{"formula": "Sb10S3", "sg": "R-3m", "case": "(0001) surface", "xc": "r²SCAN+D4", "surface energy σ [J/m²]": 0.19}
{"formula": "Zr3Au", "sg": "P4/mmm", "case": "(110) surface, 6.8 Å film", "xc": "MS-B86bl", "remark": "doubtful: it includes the strain energy of another functional's geometry", "surface energy σ [J/m²]": 1.63}